Calculated properties

Compound & Symmetry & Functional & Remark & Result \\
\hline
PbSi$_6$C & P$\bar{4}$2m, #111 & MACE-MPA-0 (machine-learned potential) & doubtful: it relaxed to a cell whose proportions differ from the given one's by over 8% & volume of the conventional unit cell (8 atoms) 152.9 Å³ \\
Tl$_3$LuAlCl$_{15}$ & C222$_1$, #20 & r²SCAN & - & volume of the conventional unit cell (80 atoms) 2499 Å³; volume per atom 31.24 Å³ \\
α-CsPbI3 & Pm-3m & r²SCAN+rVV10 & - & volume of the conventional unit cell 249.0 Å³; number of formula units Z 1; volume per atom 49.79 Å³ \\
YAuGe & P6$_3$mc, #186 & r²SCAN+rVV10 & - & volume of the conventional unit cell 123.8 Å³; number of formula units Z 2; volume per atom 20.64 Å³ \\